Calculated properties

We ran rev-vdW-DF2 on HSbS2 [C2/m] and found that its unit cell volume (16 atoms) is 334.3 Å³.
We ran Stillinger-Weber (force field) on Zn2HgS2Se [P3m1] and found that its unit-cell volume (12 atoms) is 267.2 Å³.
We ran HSE06+D3(BJ) on Bi2Sr3O4Te2 [R-3m] and found that its volume of the conventional unit cell (hexagonal axes) is 678.5 Å³ and its number of formula units Z is 3.
When GaNi4Lu [F-43m] is calculated with GGA-PBEsol, the unit-cell volume (24 atoms) is 310.0 Å³.
We ran DFT-LDA on FeMgRb2H6 [P-3m1] and found that its volume of the conventional unit cell (Z = 1) is 138.0 Å³.
When Nb2MnO6 [C2/m] is calculated with r²SCAN, the unit cell volume (18 atoms) is 227.7 Å³.
We ran OFR2 on CuFeS2 [I-42d] and found that its volume of the unit cell (Z = 4) is 278.4 Å³.
We ran r2SCAN+rVV10 on PbTa2S2 [P-6m2] and found that its unit cell volume is 105.5 Å³, its number of atoms in the cell is 5 and its volume per atom is 21.09 Å³.
We ran HISS on Pd3MnLa2P4 [P-4m2] (remark: not the ground state; doubtful) and found that its unit cell volume is 181.6 Å³ and its number of atoms in the cell is 10.
We ran MACE-MPA-0 (machine-learned potential) on Co6WNb [P-6m2] and found that its conventional cell volume (Z = 1) is 95.32 Å³ and its volume per atom is 11.91 Å³.
We ran r²SCAN on RhCu6 [R-3m] and found that its volume of the conventional unit cell (hexagonal axes, 21 atoms) is 249.5 Å³.
We ran r²SCAN on GaB4P4Sb [I-4] and found that its volume of the unit cell (Z = 2) is 285.1 Å³.
When K3SbTe3 [R3m] is calculated with r²SCAN, the cell volume V (hexagonal axes) is 841.9 Å³ and the number of atoms in the cell is 21.
When ilmenite CdSnO3 [R-3] is calculated with PET-MAD-S 1.6 (machine-learned potential), the unit cell volume (hexagonal axes, Z = 6) is 390.1 Å³.
We ran PW91 on Nb2VGeSi5 [I4mm] and found that its volume of the unit cell (18 atoms) is 262.5 Å³.
When cubic CoGe is calculated with PET-OMat-S (machine-learned potential), the cell volume V (8 atoms) is 99.93 Å³.
When PbMn2O4 [P21/m] is calculated with r2SCAN+U+rVV10, the cell volume V is 166.6 Å³ and the number of formula units Z is 2.
When Sb2ScAlO6 [R3m] is calculated with HSE, the unit cell volume (hexagonal axes) is 391.1 Å³ and the number of formula units Z is 3.
We ran r2SCAN+SOC on HgPtBa2N [P4/mmm] and found that its unit cell volume (5 atoms) is 132.2 Å³.
When AlVHf2 [P4/mmm] is calculated with r²SCAN, the volume of the unit cell (4 atoms) is 74.28 Å³.
When Se8IBr [P1] is calculated with r2SCAN+D4, the unit-cell volume is 300.3 Å³ and the number of formula units Z is 1.
We ran SevenNet-l3i5 (machine-learned potential) on CuCoPtNi [Pmmm] and found that its unit cell volume (Z = 1) is 49.67 Å³ and its volume per atom is 12.42 Å³.
When Ga3AlN4 [I-42m] is calculated with PET-MAD-S 1.6 (machine-learned potential), the unit cell volume (16 atoms) is 178.1 Å³ and the volume per atom is 11.13 Å³.
When IrCaO3 [Cmcm] is calculated with HSE, the volume of the conventional unit cell (20 atoms) is 225.2 Å³.